tetragonal Ga2PN (P-4m2)
functional: PBEsol
mass per unit volume: 4.981 g/cm3
mean NN distance: 2.099 angstrom
a: 3.523 angstrom
unit-cell parameter c: 4.953 angstrom
avg. NN distance at the N site (4 neighbors): 2.038 angstrom

rhombohedral GdMg4 (R-3m)
functional: PBE
mass per unit volume: 3.38 g/cm3
E_compound − E_competing phases: 47 meV atom⁻¹
atomization energy per atom: 1.96 eV per atom
DOS(EF): 0.60 per eV per atom

monoclinic CaNi2O4 (P21/m)
functional: r2SCAN+U
mass per unit volume: 4.69 g/cm3

SrHgBiH (P3m1)
functional: r2SCAN
mass per unit volume: 8.19 g/cm3
atomization energy per atom: 2.19 eV per atom
DOS(EF): 0.002 per eV per atom

ThIr3Si2 (P6/mmm)
functional: r2SCAN+rVV10
mass per unit volume: 14.51 g/cm3
E_compound − E_competing phases: 52 meV atom⁻¹
atomization energy per atom: 7.45 eV per atom
DOS(EF): 0.31 per eV per atom

tetragonal Na3LiCu2S3 (P4/nmm)
functional: r2SCAN
mass per unit volume: 3.29 g/cm3
E_compound − E_competing phases: 33 meV atom⁻¹
atomization energy per atom: 3.36 eV per atom

monoclinic Be3BrF5 (C2)
functional: r2SCAN
mass per unit volume: 2.43 g/cm3
E_compound − E_competing phases: 26 meV atom⁻¹

triclinic CsSnS3 (P-1)
functional: r2SCAN+rVV10
mass per unit volume: 3.82 g/cm3
E_compound − E_competing phases: -13 meV atom⁻¹
atomization energy per atom: 3.57 eV per atom
lab value: density 3.78 g/cm³ (triclinic, single crystal, X-ray density)